LiSnF$_5$ (#15) / r2SCAN meta-GGA / unit-cell volume (Z = 4) 397.9 Å³
Ti$_2$Pt$_3$S$_5$Se$_5$ (#8) / r2SCAN+D3(BJ) / unit-cell volume (30 atoms) 622.2 Å³
NiPt$_4$Al (#65) / r2SCAN meta-GGA / unit-cell volume (Z = 2) 169.8 Å³
Ba$_3$Mo$_2$O$_9$ (#167) / HSE06 hybrid DFT / unit-cell volume (hexagonal axes, 84 atoms) 1245 Å³ / volume per atom 14.82 Å³
B3 TiC / r2SCAN meta-GGA / unit-cell volume 105.1 Å³ / number of atoms in the cell 8
Pt3Ni4 (R3m) / r2SCAN meta-GGA / unit-cell volume (hexagonal axes) 274.7 Å³ / number of formula units Z 3
KBiS$_2$ (#164) / rMS-RPBEl / unit-cell volume (Z = 1) 115.2 Å³ / volume per atom 28.79 Å³
Mg$_4$InSb (#166) / GGA-PBEsol / unit-cell volume (hexagonal axes) 465.6 Å³ / number of formula units Z 3